| Formula | Symmetry | System | Method | Result |
|---|---|---|---|---|
| CdZn5SSe5 | P3m1 | -1.6% uniaxial strain along [11-20] | HSE06 | cell length a 4.049 Å; c lattice constant 19.98 Å; crystallographic density D_x 5.128 g/cm3; mean NN distance 2.449 Å; shortest center-to-vertex distance in the Se coordination polyhedron 2.465 Å; maximum distance from Se to its first-shell neighbors 2.653 Å |
| Ag2GeHgSe2Te2 | Fmm2, #42 | +1.5% uniaxial strain along [100] | r2SCAN | cell length a 8.770 Å; unit-cell parameter b 8.867 Å; c lattice constant 12.17 Å; crystallographic density D_x 6.334 g/cm3; mean NN distance 2.562 Å; shortest center-to-vertex distance in the Se coordination polyhedron 2.401 Å |
| CoSb2Ti6 | P-62m, #189 | - | r2SCAN | cell length a 7.279 Å; c lattice constant 3.392 Å |
| Sc3ZrO6 | P21/m | - | r2SCAN | cell length a 8.511 Å; unit-cell parameter b 3.115 Å; c lattice constant 8.738 Å |